Computed values

Q: What does r2SCAN with HSE06 band edges give for Nb<sub>Ti</sub> in monoclinic LiTiF<sub>5</sub> (C2/c, No. 15) (remark: further charges may be stable)?
A: The zero-phonon line for hole capture in charge state 0 is 5.12 eV, the Franck-Condon shift d<sub>FC</sub> for capture of a hole by a center of charge 0 is 1.37 eV, the ⟨ħω⟩ (h⁺ capture, initial q = 0) is 74 meV, the Huang–Rhys factor (lower bound) for hole capture in the 0 charge state is 18.6 and the emission maximum assuming radiative hole capture by a center of charge 0 is 3.75 eV.

Task: estimate the r2SCAN+rVV10 with HSE06 band edges result for V<sub>S</sub> in β-stannous sulfide (Cmcm, No. 63) (remark: further charges may be stable; By its imaginary polar vibration the perfect crystal would distort at 0 K, and these numbers are for the undistorted form).
Answer: zero-phonon line for hole capture in charge state +1 0.29 eV, Franck-Condon shift d<sub>FC</sub> for capture of a hole by a center of charge +1 0.60 eV, ⟨ħω⟩ (h⁺ capture, initial q = +1) 9 meV, Huang–Rhys factor (lower bound) for hole capture in the +1 charge state 64.1 and classical barrier ΔE<sub>b</sub> for non-radiative hole capture in the +1 charge state 0.04 eV

Task: estimate the r2SCAN with HSE06 band edges result for Nb<sub>W</sub> in monoclinic Sr<sub>2</sub>CaWO<sub>6</sub> (P2<sub>1</sub>/c, No. 14).
Answer: no-phonon line energy for electron trapping by the defect in charge state 0 3.23 eV, Franck-Condon shift d<sub>FC</sub> for capture of an electron by a center of charge 0 1.30 eV, average phonon energy for electron capture in charge state 0 50 meV, lower bound on the Huang–Rhys factor S for electron capture in charge state 0 26.0, classical electron capture barrier for charge state 0 0.71 eV and emission peak energy for radiative electron capture in charge state 0 1.93 eV

Task: estimate the r2SCAN with HSE06 band edges result for V<sub>K</sub> in rhombohedral KErO<sub>2</sub> (R-3m, No. 166) (remark: further charges may be stable).
Answer: no-phonon line energy for electron trapping by the defect in charge state 0 4.69 eV, Franck-Condon shift d<sub>FC</sub> for capture of an electron by a center of charge 0 0.99 eV, average phonon energy for electron capture in charge state 0 43 meV, lower bound on the Huang–Rhys factor S for electron capture in charge state 0 22.8, classical electron capture barrier for charge state 0 3.48 eV and emission peak energy for radiative electron capture in charge state 0 3.71 eV

Q: What does r2SCAN with HSE06 band edges give for V<sub>Se</sub> in orthorhombic SrCuScSe<sub>2</sub>S (Cmcm, No. 63) (remark: further charges may be stable)?
A: The zero-phonon line for hole capture in charge state +1 is 0.94 eV, the Franck-Condon shift d<sub>FC</sub> for capture of a hole by a center of charge +1 is 0.63 eV, the ⟨ħω⟩ (h⁺ capture, initial q = +1) is 20 meV, the Huang–Rhys factor (lower bound) for hole capture in the +1 charge state is 31.7 and the classical barrier ΔE<sub>b</sub> for non-radiative hole capture in the +1 charge state is 0.04 eV.

Task: estimate the r2SCAN with HSE06 band edges result for F<sub>O</sub> in orthorhombic BaNdGaO<sub>4</sub> (P2<sub>1</sub>2<sub>1</sub>2<sub>1</sub>, No. 19) (Wyckoff site 4a, x = 0.24, y = 0.45, z = 0.3) (remark: further charges may be stable).
Answer: zero-phonon line for hole capture in charge state -1 3.75 eV, Franck-Condon shift d<sub>FC</sub> for capture of a hole by a center of charge -1 1.92 eV, emission maximum assuming radiative hole capture by a center of charge -1 1.83 eV and photoluminescence linewidth at 300 K for recombination of a valence-band hole with the defect in charge state -1 0.79 eV

Task: estimate the r2SCAN+rVV10 with HSE06 band edges result for S on Cd's site in CdS (P63mc) (site 2b at 1/3 2/3 0.25).
Answer: no-phonon line energy for electron trapping by the defect in charge state +1 1.44 eV, Franck-Condon shift d<sub>FC</sub> for capture of an electron by a center of charge +1 0.57 eV, average phonon energy for electron capture in charge state +1 20 meV, lower bound on the Huang–Rhys factor S for electron capture in charge state +1 28.6, classical electron capture barrier for charge state +1 0.33 eV and emission peak energy for radiative electron capture in charge state +1 0.87 eV

Q: What does r2SCAN with HSE06 band edges give for S on O's site in Ga2O3 (Pbcn) (site 8d at 0.15 0.39 0.4) (remark: further charges may be stable)?
A: The no-phonon line energy for electron trapping by the defect in charge state +2 is 2.26 eV, the Franck-Condon shift d<sub>FC</sub> for capture of an electron by a center of charge +2 is 2.44 eV, the average phonon energy for electron capture in charge state +2 is 40 meV, the lower bound on the Huang–Rhys factor S for electron capture in charge state +2 is 61.9 and the classical electron capture barrier for charge state +2 is 0.00 eV.

Q: What does HSE give for Sb on Ge's site in Ca2GeO4 (Pnma)?
A: The zero-phonon line for hole capture in charge state 0 is 3.59 eV, the Franck-Condon shift d<sub>FC</sub> for capture of a hole by a center of charge 0 is 1.67 eV, the ⟨ħω⟩ (h⁺ capture, initial q = 0) is 58 meV, the Huang–Rhys factor (lower bound) for hole capture in the 0 charge state is 28.7, the classical barrier ΔE<sub>b</sub> for non-radiative hole capture in the 0 charge state is 0.55 eV and the emission maximum assuming radiative hole capture by a center of charge 0 is 1.92 eV.

Q: What does r2SCAN with HSE06 band edges give for Rh on Sr's site in Sr2RhTaO6 (I4/m)?
A: The no-phonon line energy for electron trapping by the defect in charge state +1 is 1.97 eV, the Franck-Condon shift d<sub>FC</sub> for capture of an electron by a center of charge +1 is 1.00 eV, the average phonon energy for electron capture in charge state +1 is 60 meV, the classical electron capture barrier for charge state +1 is 0.23 eV, the emission peak energy for radiative electron capture in charge state +1 is 0.97 eV and the photoluminescence linewidth at 300 K for recombination of a conduction-band electron with the defect in charge state +1 is 0.64 eV.

Q: What does r2SCAN with HSE06 band edges give for Si on B's site in Mg3(BO3)2 (Pnnm)?
A: The zero-phonon line for hole capture in charge state -1 is 5.07 eV, the Franck-Condon shift d<sub>FC</sub> for capture of a hole by a center of charge -1 is 2.06 eV, the ⟨ħω⟩ (h⁺ capture, initial q = -1) is 89 meV, the classical barrier ΔE<sub>b</sub> for non-radiative hole capture in the -1 charge state is 1.10 eV, the emission maximum assuming radiative hole capture by a center of charge -1 is 3.01 eV and the photoluminescence linewidth at 300 K for recombination of a valence-band hole with the defect in charge state -1 is 1.04 eV.

Task: estimate the DD-RSH-CAM result for F on O's site in rutile TiO2 (P42/mnm) (remark: further charges may be stable).
Answer: zero-phonon line for hole capture in charge state 0 3.14 eV, Franck-Condon shift d<sub>FC</sub> for capture of a hole by a center of charge 0 1.16 eV, ⟨ħω⟩ (h⁺ capture, initial q = 0) 82 meV, Huang–Rhys factor (lower bound) for hole capture in the 0 charge state 14.2 and emission maximum assuming radiative hole capture by a center of charge 0 1.98 eV